Simulation summary

Ga4InP5 (space group I-4) by PBEsol => volume 21.1 Å³/atom
C8H4IO3Re (space group P212121) by r2SCAN+rVV10 => volume 14.0 Å³/atom